r2SCAN run on Sr2ThH8 (Immm), at 300 K finished: frequency below which heat is carried in 100 nm grains (50%) = 89 cm-1, frequency below which heat is carried in 100 nm grains (90%) = 152 cm-1
r2SCAN+U run on O6 Ta1 Ti1 V2 (P1), at a temperature of 300 K finished: frequency below which heat is carried in 100 nm grains (50%) = 87 cm-1, frequency below which heat is carried in 100 nm grains (90%) = 222 cm-1
r2SCAN+rVV10 run on defect chalcopyrite CdIn2Te4 (I-4), at a temperature of 600 K finished: frequency below which heat is carried in 100 nm grains (50%) = 29 cm-1, frequency below which heat is carried in 100 nm grains (90%) = 53 cm-1
r2SCAN run on SnP2O7 (P-1), at 300 K finished: frequency below which heat is carried in 100 nm grains (50%) = 79 cm-1, frequency below which heat is carried in 100 nm grains (90%) = 259 cm-1
r2SCAN run on NaCuPO4 (P212121), at 300 K finished: frequency below which heat is carried in 100 nm grains (50%) = 60 cm-1, frequency below which heat is carried in 100 nm grains (90%) = 195 cm-1
r2SCAN run on quartz-type AlAsO4, at a temperature of 600 K finished: frequency below which heat is carried in 100 nm grains (50%) = 61 cm-1, frequency below which heat is carried in 100 nm grains (90%) = 269 cm-1
r2SCAN run on Y3O3Se (R-3), at 600 K finished: frequency below which heat is carried in 100 nm grains (50%) = 79 cm-1, frequency below which heat is carried in 100 nm grains (90%) = 154 cm-1
r2SCAN run on melanothallite (Cu2OCl2), at a temperature of 300 K finished: frequency below which heat is carried in 100 nm grains (50%) = 58 cm-1, frequency below which heat is carried in 100 nm grains (90%) = 198 cm-1
r2SCAN run on Cu2 Na2 O11 Si4 (P-1), at a temperature of 300 K finished: frequency below which heat is carried in 100 nm grains (50%) = 79 cm-1, frequency below which heat is carried in 100 nm grains (90%) = 326 cm-1
r2SCAN run on Li6 Nb2 O11 Sr3 (Pmma), at a temperature of 300 K finished: frequency below which heat is carried in 100 nm grains (50%) = 68 cm-1, frequency below which heat is carried in 100 nm grains (90%) = 197 cm-1
r2SCAN run on MgV2O6 (C2/c), at 600 K finished: frequency below which heat is carried in 100 nm grains (50%) = 132 cm-1, frequency below which heat is carried in 100 nm grains (90%) = 779 cm-1
r2SCAN+U+rVV10 run on Br3 Fe1 K1 (Pnma), at a temperature of 300 K finished: frequency below which heat is carried in 100 nm grains (50%) = 41 cm-1, frequency below which heat is carried in 100 nm grains (90%) = 101 cm-1
r2SCAN+rVV10 run on Ag2 Cd1 Sn1 Te4 (I-42m), at a temperature of 300 K finished: frequency below which heat is carried in 100 nm grains (50%) = 30 cm-1, frequency below which heat is carried in 100 nm grains (90%) = 81 cm-1
r2SCAN run on CuIrF6 (P-1), at 300 K finished: frequency below which heat is carried in 100 nm grains (50%) = 66 cm-1, frequency below which heat is carried in 100 nm grains (90%) = 195 cm-1
r2SCAN run on Cr1 Mg3 N4 (Pmn21), at a temperature of 300 K finished: frequency below which heat is carried in 100 nm grains (50%) = 139 cm-1, frequency below which heat is carried in 100 nm grains (90%) = 271 cm-1
r2SCAN run on As3 Ge2 P1 Zn2 (C2), at a temperature of 600 K finished: frequency below which heat is carried in 100 nm grains (50%) = 64 cm-1, frequency below which heat is carried in 100 nm grains (90%) = 137 cm-1
r2SCAN run on In2CrTeO8 (Cmmm), at 600 K finished: frequency below which heat is carried in 100 nm grains (50%) = 102 cm-1, frequency below which heat is carried in 100 nm grains (90%) = 267 cm-1
r2SCAN run on Ge3 Hf5 (P63/mcm), at a temperature of 300 K finished: frequency below which heat is carried in 100 nm grains (50%) = 71 cm-1, frequency below which heat is carried in 100 nm grains (90%) = 158 cm-1
r2SCAN run on Na2 O7 P2 Pd1 (C2/c), at a temperature of 600 K finished: frequency below which heat is carried in 100 nm grains (50%) = 50 cm-1, frequency below which heat is carried in 100 nm grains (90%) = 303 cm-1
r2SCAN run on weberite-type Na2Te2O7, at a temperature of 300 K finished: frequency below which heat is carried in 100 nm grains (50%) = 76 cm-1, frequency below which heat is carried in 100 nm grains (90%) = 311 cm-1
r2SCAN+rVV10 run on K4 Sb1 Se8 Y3 (R-3m), at a temperature of 300 K finished: frequency below which heat is carried in 100 nm grains (50%) = 62 cm-1, frequency below which heat is carried in 100 nm grains (90%) = 138 cm-1
r2SCAN run on ordered Zr0.5Ti0.5O2 (P2/c), at a temperature of 600 K finished: frequency below which heat is carried in 100 nm grains (50%) = 126 cm-1, frequency below which heat is carried in 100 nm grains (90%) = 441 cm-1
r2SCAN+rVV10 run on CsYHgSe3 (Cmcm), at 300 K finished: frequency below which heat is carried in 100 nm grains (50%) = 42 cm-1, frequency below which heat is carried in 100 nm grains (90%) = 118 cm-1
r2SCAN run on CsC10 (Im-3), at 600 K finished: frequency below which heat is carried in 100 nm grains (50%) = 42 cm-1, frequency below which heat is carried in 100 nm grains (90%) = 76 cm-1
r2SCAN+U run on InCrTeO6 (P-31c), at 600 K finished: frequency below which heat is carried in 100 nm grains (50%) = 97 cm-1, frequency below which heat is carried in 100 nm grains (90%) = 255 cm-1
r2SCAN run on Mg1 O4 Sn1 Zn1 (Imma), at a temperature of 600 K finished: frequency below which heat is carried in 100 nm grains (50%) = 88 cm-1, frequency below which heat is carried in 100 nm grains (90%) = 249 cm-1
r2SCAN run on Ag2 F8 Mg1 (P21/c), at a temperature of 300 K finished: frequency below which heat is carried in 100 nm grains (50%) = 52 cm-1, frequency below which heat is carried in 100 nm grains (90%) = 195 cm-1
r2SCAN+U run on La7 Mo7 O30 (R-3), at a temperature of 600 K finished: frequency below which heat is carried in 100 nm grains (50%) = 48 cm-1, frequency below which heat is carried in 100 nm grains (90%) = 261 cm-1
r2SCAN+U run on B7 Co3 I1 O13 (R3c), at a temperature of 600 K finished: frequency below which heat is carried in 100 nm grains (50%) = 113 cm-1, frequency below which heat is carried in 100 nm grains (90%) = 572 cm-1
r2SCAN run on Ce4 N2 Se3 (C2/c), at a temperature of 600 K finished: frequency below which heat is carried in 100 nm grains (50%) = 47 cm-1, frequency below which heat is carried in 100 nm grains (90%) = 133 cm-1
r2SCAN run on As1 Cd1 Ge1 P1 Sn1 (P1), at a temperature of 600 K finished: frequency below which heat is carried in 100 nm grains (50%) = 51 cm-1, frequency below which heat is carried in 100 nm grains (90%) = 101 cm-1
r2SCAN+rVV10 run on ordered MgTe0.5S0.5 (R3m), at a temperature of 300 K finished: frequency below which heat is carried in 100 nm grains (50%) = 66 cm-1, frequency below which heat is carried in 100 nm grains (90%) = 150 cm-1